[DFT-r2SCAN] Na5Ca2Al(PO4)4 (space group Cc, No. 9): electron effective mass = 0.52 electron masses